When CrCuNi2 (F222) is calculated with DFT-PBEsol, the unit cell volume is 177.6 Å³, the number of formula units Z is 4 and the volume per atom is 11.10 Å³.
When Pt5SnPb (P4/mmm) is calculated with vdW-DF-cx, the unit cell volume is 127.7 Å³, the number of formula units Z is 1 and the volume per atom is 18.24 Å³.
We ran DFT-PBEsol on YNbO4 (yttrium niobate) (Cmcm) and found that its unit cell volume (Z = 4) is 385.6 Å³ and its volume per atom is 16.07 Å³.
We ran DFT-HSE06 on YAgSSe (P21) and found that its unit cell volume is 185.5 Å³ and its number of atoms in the cell is 8.
When tetragonal yttrium disilicide is calculated with DFT-PBEsol, the unit cell volume (Z = 4) is 224.5 Å³.
When In4P3Te (Pm-3m) is calculated with DFT (LDA), the unit cell volume is 176.7 Å³, the number of formula units Z is 1 and the volume per atom is 22.08 Å³.
When Mn3VCr3Ru (Pmmm) is calculated with OFR2 (remark: doubtful), the unit cell volume is 98.40 Å³ and the number of formula units Z is 1.
When MgSiSbP (I212121) is calculated with r²SCANh, the unit cell volume is 398.6 Å³, the number of formula units Z is 4 and the volume per atom is 24.91 Å³.
When Ca3BiNiO6 (C2/c) is calculated with PBE+U, the unit cell volume (Z = 4) is 647.2 Å³.
We ran r²SCAN+U on YMoO3 (Pnma) and found that its unit cell volume (Z = 4) is 247.4 Å³.
When C6H6N2O (P21/c) is calculated with r²SCAN+rVV10, the unit cell volume (60 atoms) is 550.2 Å³.
When MnAl2VTeSe4 (Pm) is calculated with DFT-r2SCAN, the unit cell volume (18 atoms) is 435.8 Å³.